r2SCAN+rVV10 gives CeScBr5 (P21/m) an E_coh of 4.25 eV atom⁻¹ and a ρ_calc of 4.87 g cm⁻³.